Task: estimate the PET-OMAD-S (machine-learned potential) result for ilmenite magnesium titanium trioxide (MgTiO3) (pressurized to 2.5 GPa).
Answer: lowest optical phonon frequency at Γ (imaginary shown as negative) 218.1 cm⁻¹, mean coefficient of linear thermal expansion at room temperature 8.098 ×10⁻⁶ K⁻¹, Grüneisen coefficient at a temperature of 300 K 1.419, isobaric heat capacity Cp at room temperature 92.60 J/(mol K) and entropy (298.15 K) 74.55 J/(mol K)
Experiment gives MgTiO3 (R-3) at ambient pressure a linear thermal expansion coefficient of 9.2 10⁻⁶/K (313 to 673 K, commercial dielectric ceramic grade), a heat capacity of 91.88 J/(mol K) (298 K) and a standard entropy of 74.56 J/(mol K) (298.15 K, low-temperature calorimetry).

Task: estimate the PBEsol, quasi-harmonic to first order, at constant pressure, with the electrons' part, if any result for CaOsSi3 in I4mm.
Answer: heat capacity at constant pressure at 300 K by PBEsol 115.0 J/(mol K)

Q: What does PBEsol, quasi-harmonic to first order, at constant pressure give for base-centered orthorhombic (BCO) titanium nickelide (TiNi)?
A: The heat capacity at constant pressure at 300 K by PBEsol is 48.2 J/(mol K).
In experiments on TiNi (phase not stated), the heat capacity is 46.75 J/(mol K) (298 K).

Q: What does a learned potential, quasi-harmonic to first order, at constant pressure, on a structure that the potential relaxed and DFT didn't give for AgCu3S2 in P21, no. 4?
A: The constant-pressure heat capacity at room temperature from a machine-learning potential is 143.4 J/(mol K).

Q: What does PET-OMAD-S (machine-learned potential) give for ordered AlSb0.75As0.25 in P-43m, no. 215?
A: The mean coefficient of linear thermal expansion at room temperature is 4.144 ×10⁻⁶ K⁻¹, the Grüneisen coefficient at a temperature of 300 K is 0.496, the isobaric heat capacity Cp at room temperature is 45.36 J/(mol K) and the entropy (298.15 K) is 63.64 J/(mol K).

Task: estimate the PBEsol, harmonic, at constant volume result for DyRh4In3 in Im-3m.
Answer: constant-volume heat capacity at 298 K (PBEsol, harmonic approximation) 192.0 J/(mol K)

Q: What does a learned potential, quasi-harmonic to first order, at constant pressure, on a structure that the potential relaxed and DFT didn't give for DyRhBi in Pnma, no. 62?
A: The constant-pressure heat capacity at room temperature from a machine-learning potential is 74.7 J/(mol K).

Q: What does GGA-PBEsol give for B2 MgAg in Pm-3m?
A: The mean coefficient of linear thermal expansion at room temperature is 20.71 ×10⁻⁶ K⁻¹, the Grüneisen coefficient at a temperature of 300 K is 2.018, the isobaric heat capacity Cp at room temperature is 49.44 J/(mol K) and the entropy (298.15 K) is 74.82 J/(mol K).
When it is measured, the linear thermal expansion coefficient is 21 10⁻⁶/K (293 K) and the heat capacity is 48.8 J/(mol K) (290 to 373 K).